{"formula": "Tl3SmSb2Se6", "sg": "C2/m, no. 12", "xc": "r²SCAN+rVV10", "E(VB) − E(VB−1) [eV]": 0.32}
{"formula": "LaCuZn11", "sg": "C2/m, no. 12", "xc": "DFT-r2SCAN", "unscreened free-carrier plasma energy ħω_p [eV]": 5.31, "minimum unscreened plasma energy over polarizations [eV]": 4.46, "first (lowest) plasmon energy [eV]": 12.36, "quasi-static Q_LSPR (−ε_1/ε_2) at 633 nm": 0.31, "solar absorptance of an opaque sample [%]": 29, "luminous transmittance of a 10 nm thick film [%]": 12}
{"formula": "quartz-type gallium arsenate", "case": "molybdenum-on-arsenic substitution", "xc": "DFT-HSE06", "(1+/0) thermodynamic transition level above the valence band edge [eV]": 4.31, "(1+/0) thermodynamic transition level below the conduction band edge [eV]": 1.10, "(0/1-) thermodynamic transition level above the valence band edge [eV]": 4.80, "(0/1-) thermodynamic transition level below the conduction band edge [eV]": 0.61}
{"formula": "CuSn4", "sg": "P4/mmm", "xc": "DFT-r2SCAN", "remark": "metallic, and in good metals electrons carry most of the heat", "B/G": 4.35, "longitudinal acoustic velocity [km s⁻¹]": 3.31, "transverse wave speed c_T [km s⁻¹]": 1.39, "average sound speed v_avg [km s⁻¹]": 1.57, "Debye temp. [K]": 160, "minimum lattice thermal conductivity [W/m·K]": 0.40}
{"formula": "ordered Cs0.5Rb0.5GeF3", "sg": "Pm, no. 6", "xc": "DFT-r2SCAN", "softest optical mode frequency at q = 0 (negative if unstable) [cm-1]": 39.61}
{"formula": "MgVIr2", "sg": "P4/mmm", "xc": "DFT-r2SCAN", "V NQR frequency ν_NQR (highest line) [MHz]": 0.014}
{"formula": "ScZrTaO6", "sg": "P4_2nm, no. 102", "xc": "DFT-HSE06", "enthalpy of formation [eV per atom]": -3.4}
{"formula": "C12H16N2O2S", "sg": "P-1, no. 2", "xc": "r²SCAN+rVV10", "electric field gradient V_zz at S [×10²¹ V/m²]": 4.05, "sulfur electric field gradient (EFG) asymmetry parameter": 0.43, "S quadrupolar coupling magnitude [MHz]": 6.80, "S NQR frequency ν_NQR (highest line) [MHz]": 3.51}
{"formula": "Na5TcO6", "sg": "C2/m, no. 12", "xc": "DFT-HSE06", "theoretical min. direct gap [eV]": 2.75, "theoretical band gap including spin-orbit coupling [eV]": 2.74}
{"formula": "ordered Sr0.5Ca0.5Se0.5S0.5", "sg": "R3m, no. 160", "xc": "r²SCAN+rVV10", "shear modulus [GPa]": 36.2, "Young modulus [GPa]": 88.8, "transverse contraction ratio": 0.23, "density ρ [g/cm³]": 3.74, "bulk modulus under hydrostatic loading [GPa]": 54.0, "universal elastic anisotropy index": 0.45}
{"formula": "MnRu", "sg": "Pm-3m, no. 221", "xc": "DFT-r2SCAN", "imaginary part of the interband dielectric function at 0.5 eV": 36, "imaginary part of the interband dielectric function at 0.75 eV": 24, "imaginary part of the interband dielectric function at 1 eV": 28, "imaginary part of the interband dielectric function at 1.25 eV": 38, "imaginary part of the interband dielectric function at 1.5 eV": 36, "imaginary part of the interband dielectric function at 2 eV": 25}
{"formula": "C54-titanium disilicide", "xc": "r²SCAN+D4", "elastic modulus C33 [GPa]": 440, "elastic modulus C44 [GPa]": 79.9, "elastic modulus C66 [GPa]": 126}
{"formula": "ordered Mg0.5Zn0.5SiP2(102) surface", "sg": "I-4, no. 82", "xc": "DFT-r2SCAN", "specific surface energy [J/m2]": 0.9}
{"formula": "Sr3La4O9", "sg": "R3, no. 146", "case": "neutral vacancy on the oxygen sublattice (site 3 of 3), 32-atom host supercell, chemical potentials taken from the elemental phases", "xc": "DFT-PBEsol", "defect formation enthalpy ΔH_f [eV]": 6.1}
{"formula": "ilmenite-type MgMnO3", "xc": "r²SCAN+U", "u_rms of Mg along c at 298 K [angstrom]": 0.070, "u_rms,⊥c(Mg, 298 K) [angstrom]": 0.068, "u_rms of Mn along c at 298 K [angstrom]": 0.054, "u_rms,⊥c(Mn, 298 K) [angstrom]": 0.051, "u_rms of O along c at 298 K [angstrom]": 0.068, "u_rms,⊥c(O, 298 K) [angstrom]": 0.065}
{"formula": "gamma-Nb4N3", "case": "calculated at 300 K", "xc": "DFT-r2SCAN", "median MFP of heat-carrying phonons [nm]": 36, "median speed of heat-carrying phonons [km s⁻¹]": 2.4, "median τ of heat-carrying phonons [ps]": 16}
{"formula": "LaNiGe", "sg": "I4_1md, no. 109", "xc": "DFT-PBEsol", "softest optical mode frequency at q = 0 (negative if unstable) [cm-1]": 58.92, "ab-plane electron-phonon resistivity at room temperature [uOhm cm]": 90.69, "c-axis electron-phonon resistivity at room temperature [uOhm cm]": 146.0, "total EPC strength λ": 0.554, "electronic mean free path ℓ at room temperature [nm]": 2.606}
{"formula": "C8H14B2F8N2", "sg": "P21/c", "xc": "r²SCAN+rVV10", "N quadrupolar coupling magnitude [MHz]": 0.395, "N NQR frequency ν_NQR (highest line) [MHz]": 0.314}
{"formula": "Pt2AgAu", "sg": "P4mm, no. 99", "xc": "DFT-r2SCAN", "cell volume per atom [Å³ per atom]": 16}
{"formula": "BaMg2ZnGa", "sg": "I4mm, no. 107", "xc": "DFT-r2SCAN", "enthalpy of formation [eV per atom]": -0.3}
{"formula": "RbIn4Br5", "sg": "I4/m", "xc": "DFT-r2SCAN", "r2SCAN band gap without spin-orbit coupling [eV]": 1.90}
{"formula": "Hf4Ta2ReC3N2(10-19) surface", "sg": "P6_3/mmc, no. 194", "xc": "DFT-r2SCAN", "specific surface energy [J/m2]": 2.6}
{"formula": "Pt2AgAu4", "sg": "P1, no. 1", "xc": "DFT-r2SCAN", "shortest Pt–Pt distance [angstrom]": 2.77, "shortest Pt–Au distance [angstrom]": 2.83, "shortest Ag–Au distance [angstrom]": 2.85}
{"formula": "MnCr2Te6", "sg": "C2/m, no. 12", "xc": "r²SCAN+rVV10", "magnitude of the spin contribution to the manganese magnetic moment in the presence of SOC [μ_B]": 3.52, "magnitude of the spin contribution to the chromium magnetic moment in the presence of SOC [μ_B]": 2.99, "magnitude of the spin contribution to the tellurium magnetic moment in the presence of SOC [μ_B]": 0.20, "total spin mag. moment incl. SO coupling [μB per formula unit]": 8.11}
{"formula": "ZrTaN3", "sg": "Pnma, no. 62", "case": "tungsten-on-tantalum substitution", "xc": "a hydrogen-like model (on r²SCAN's band mass)", "remark": "a hydrogen-like estimate", "defect donor level below the conduction band edge [eV]": 0.03, "energy separation between the deepest defect level and the nearest band edge [eV]": 0.03}
{"formula": "Cr2NiB2", "sg": "Immm, no. 71", "xc": "DFT-r2SCAN", "rms atomic displacement of chromium per Cartesian direction at 298 K [angstrom]": 0.054, "rms atomic displacement of nickel per Cartesian direction at 298 K [angstrom]": 0.057, "rms atomic displacement of boron per Cartesian direction at 298 K [angstrom]": 0.067}
{"formula": "bilayer BiBr3", "xc": "r²SCAN+rVV10", "remark": "this method failed a lab check: normal stiffness", "normal stiffness [GPa/nm]": 33.6}
{"formula": "stannite CuZn2InS4", "sg": "I-42m", "case": "electrons", "xc": "r²SCAN + SOC", "thermopower S with 1e+18 carriers/cm³ at 600 K [uV/K]": -359, "thermopower S with 1e+19 carriers/cm³ at 600 K [uV/K]": -176, "thermopower S with 1e+20 carriers/cm³ at 600 K [uV/K]": -57}
{"formula": "Ca2RhNbO6", "sg": "P2_1/c, no. 14", "xc": "DFT-HSE06", "cell volume per atom [Å³ per atom]": 12}
{"formula": "YCu4Au8", "sg": "I4/mmm, no. 139", "xc": "DFT-r2SCAN", "imaginary part of the interband dielectric function at 3 eV": 11, "imaginary part of the interband dielectric function at 5 eV": 4.9}
{"formula": "alpha-BaAl2Ge2", "xc": "DFT-r2SCAN", "shortest Al–Ge distance [angstrom]": 2.54, "shortest Ba–Ge distance [angstrom]": 3.30}
{"formula": "Sc5Si2Sb", "sg": "I4/mcm, no. 140", "xc": "DFT-r2SCAN", "bulk modulus B_0 [GPa]": 86}